Calculated properties

* Ca5Mg2In (Pbam): DFT (r2SCAN) plasma frequency 2.77 eV, Fermi velocity vF (rms) 3.55 ×10⁵ m/s, electrical resistivity times electron MFP 24.8 ×10⁻¹⁶ Ω m², lowest plasma frequency ωp 2.58 eV, ωp,max 2.90 eV, electrical resistivity times electron mean free path (ρ·λ) for transport along the best axis 22.2 ×10⁻¹⁶ Ω m²
* Mo5Nb6Si (Immm, #71): DFT (r2SCAN) number of 4d electrons per niobium atom in filled states 4.2, occupied Nb 4d band centre relative to EF -2.32 eV, number of 4d electrons per molybdenum atom in filled states 5.3, occupied Mo 4d band centre relative to EF -2.17 eV, number of 3p electrons per silicon atom in filled states 2.9, occupied Si 3p band centre relative to EF -3.69 eV
* InNiO6Sr3 (C2/c, #15): r2SCAN+U magnetisation μ0M 0.078 T
* PdTa3W2 (P4/mmm, #123): DFT (r2SCAN) small-sphere absorption in water over the 400–700 nm range 12 μm²/μm³, small-sphere absorption in water over the 700–1350 nm range 3.5 μm²/μm³
* Ba3LiO9Pu2 (P1, #1): r2SCAN+U distance to the convex hull 40 meV/atom, crystal density 7.49 g/cm³
* Ga7Te10 (R32, #155): r2SCAN+rVV10 K/G 1.44, longitudinal wave speed cL 2.98 km/s, shear wave velocity 1.79 km/s, average sound velocity 1.98 km/s, characteristic Debye temperature Θ 187 K, κ_min 0.37 W/mK
* Cu2InSr2 (Cmmm, #65): DFT (r2SCAN) real dielectric function ε1(633 nm) -7.7, dielectric loss factor ε″ at 633 nm wavelength 7.6
* MnPSe3 (C2/m, #12): r2SCAN+rVV10 exfoliation energy (E_exf) 16.4 meV Å⁻², energy cost per atom of exfoliating a layer 57 meV/atom, exfoliation energy relative to a lower-energy bulk stacking 16.7 meV Å⁻², monolayer ionization potential 5.78 eV